Compound & Space group & Theory & Result & measured \\
\hline
YIr2Si2 & I4/mmm & r²SCAN & plasma frequency 4.5 eV; r.m.s. band velocity at the Fermi level 0.56 ×10⁶ m/s; logarithmic moment ωln of the Eliashberg function 21 meV; Allen–Dynes root-mean-square phonon frequency ω2 30 meV; product λ⟨ω²⟩ of electron-phonon coupling strength and mean-square phonon energy 300 meV²; energy below which phonons contribute 50% of the EPC constant λ 17 meV & - \\
Pt2In3 & P-3m1 & r²SCAN & plasma frequency 5.4 eV; r.m.s. band velocity at the Fermi level 1.05 ×10⁶ m/s; logarithmic moment ωln of the Eliashberg function 9.8 meV; Allen–Dynes root-mean-square phonon frequency ω2 12 meV; product λ⟨ω²⟩ of electron-phonon coupling strength and mean-square phonon energy 32 meV²; energy below which phonons contribute 50% of the EPC constant λ 8.9 meV & - \\
La4SiSe2S & #10 & r²SCAN & plasma frequency 3.7 eV; r.m.s. band velocity at the Fermi level 0.60 ×10⁶ m/s; logarithmic moment ωln of the Eliashberg function 15 meV; Allen–Dynes root-mean-square phonon frequency ω2 18 meV; product λ⟨ω²⟩ of electron-phonon coupling strength and mean-square phonon energy 91 meV²; energy below which phonons contribute 50% of the EPC constant λ 14 meV & - \\
TiSb2 (titanium diantimonide) & #140 & r²SCAN & plasma frequency 1.6 eV; r.m.s. band velocity at the Fermi level 0.38 ×10⁶ m/s; logarithmic moment ωln of the Eliashberg function 15 meV; Allen–Dynes root-mean-square phonon frequency ω2 20 meV; product λ⟨ω²⟩ of electron-phonon coupling strength and mean-square phonon energy 36 meV²; energy below which phonons contribute 50% of the EPC constant λ 14 meV & - \\
Sc2RuAg & P4/mmm & r²SCAN & plasma frequency 5.1 eV; r.m.s. band velocity at the Fermi level 0.60 ×10⁶ m/s; density of states at the Fermi level for both spins 0.49 per eV per atom; λe-ph 0.25; transport EPC parameter 0.26; phonon energy at which the cumulative transport electron-phonon coupling reaches half its total 11 meV & - \\
omega-hafnium & - & r²SCAN & plasma frequency 3.5 eV; r.m.s. band velocity at the Fermi level 0.41 ×10⁶ m/s; density of states at the Fermi level for both spins 0.62 per eV per atom; λe-ph 0.37; transport EPC parameter 0.37; phonon energy at which the cumulative transport electron-phonon coupling reaches half its total 12 meV & Hf (P63/mmc): electron–phonon coupling constant 0.34 (empirical, from tunnelling, Tc and specific heat) \\
alpha-cerium & - & PBEsol with spin–orbit coupling & plasma frequency 4.7 eV; r.m.s. band velocity at the Fermi level 0.32 ×10⁶ m/s; density of states at the Fermi level for both spins 1.95 per eV per atom; λe-ph 0.28; transport EPC parameter 0.33; phonon energy at which the cumulative transport electron-phonon coupling reaches half its total 10 meV & - \\
HoB2C2 & P4/mbm & r²SCAN & plasma frequency 5.3 eV; r.m.s. band velocity at the Fermi level 0.80 ×10⁶ m/s; density of states at the Fermi level for both spins 0.17 per eV per atom; λe-ph 0.51; transport EPC parameter 0.54; phonon energy at which the cumulative transport electron-phonon coupling reaches half its total 36 meV & - \\
ZrW2 & Fd-3m & r²SCAN & plasma frequency 4.6 eV; r.m.s. band velocity at the Fermi level 0.62 ×10⁶ m/s; density of states at the Fermi level for both spins 0.39 per eV per atom; λe-ph 0.21; transport EPC parameter 0.21; phonon energy at which the cumulative transport electron-phonon coupling reaches half its total 18 meV & - \\
L10 PtZn & - & r²SCAN & plasma frequency 7.6 eV; r.m.s. band velocity at the Fermi level 1.23 ×10⁶ m/s; density of states at the Fermi level for both spins 0.21 per eV per atom; λe-ph 0.16; transport EPC parameter 0.16; phonon energy at which the cumulative transport electron-phonon coupling reaches half its total 12 meV & - \\
PdPtAuIn & #47 & r²SCAN & plasma frequency 3.8 eV; r.m.s. band velocity at the Fermi level 0.79 ×10⁶ m/s; density of states at the Fermi level for both spins 0.15 per eV per atom; λe-ph 0.13; transport EPC parameter 0.14; phonon energy at which the cumulative transport electron-phonon coupling reaches half its total 10 meV & - \\
Heusler Co2NbAl & - & GGA-PBEsol & Drude plasma energy ħω_p in the majority-spin channel 2.8 eV; majority-spin density of states at the Fermi level 0.24 per eV per atom; majority-spin electron–phonon coupling constant λ 0.25; λtr (majority spin) 0.27 & - \\